compound, symmetry, method, result
Sr5CaMg2Ag4, I4/mmm, r2SCAN, unit cell volume (24 atoms) 747.7 Å³
hcp Co, -, SevenNet-l3i5 (machine-learned potential), unit cell volume (2 atoms) 21.62 Å³; volume per atom 10.81 Å³